amorphous Nb₀.₈₈Ti₀.₁₂O₂.₄₄ by r2SCAN+rVV10 (remark: a learned potential made the glass) -> mean number of nearest neighbours around a cation 5.53, bond length (mean) 1.954 angstrom, energy of formation from the elements -2.88 eV atom⁻¹